Calculated properties

With DFT-r2SCAN, we obtain for SrPdCuGe2 (I-4m2) (at 16 GPa) a ΔV/V of -12.79 %.
With DFT-r2SCAN, we obtain for the Sr-Ru-Ga compound Sr₂RuGa (R3m) (at p = 3 GPa) a ΔV/V of -9.473 %.
With DFT-HSE06, we obtain for CdHgS2 (P-4m2) (at 2 GPa) a ΔV/V of -3.084 %.